Computed values

r2SCAN+rVV10 predicts that Sr2SbBr in R-3m, No. 166 has a magnetic moment of 0.00 μB per formula unit. r2SCAN+rVV10 gives HgAgSbSe2 in P21/m, No. 11 a magnetic moment of 0.00 μB per formula unit. vdW-DF-cx predicts that Ag2Tl2GeTe4 in P2/c, No. 13 has a magnetic moment of 0.00 μB per formula unit. r2SCAN+rVV10 gives Zr3MnN5 in C2/m, No. 12 a magnetic moment of 0.00 μB per formula unit. r2SCAN+rVV10 gives RbCoO2 in R-3m a magnetic moment of 0.00 μB per formula unit. r2SCAN predicts that HfTi3OsIr3Sb4 in R3m has a magnetic moment of 0.00 μB per formula unit. r2SCAN predicts that Ga2Pd2O7 in P2/m, No. 10 has a magnetic moment of 0.00 μB per formula unit. HSE06+D3 gives ReMo17S36 in P-6m2, No. 187 a magnetic moment of 0.00 μB per formula unit. r2SCAN+rVV10 predicts that Bi3Pb4 in R-3, No. 148 has a magnetic moment of 0.00 μB per formula unit. r2SCAN gives Lu2Co3Rh3B4 in P2/m a magnetic moment of 0.00 μB per formula unit. r2SCAN predicts that MgKP in P4/nmm, No. 129 has a magnetic moment of 0.00 μB per formula unit. WC predicts that Bi2Mn2Ca in P-3m1, No. 164 (remark: not the ground state) has a magnetic moment of 9.16 μB per formula unit.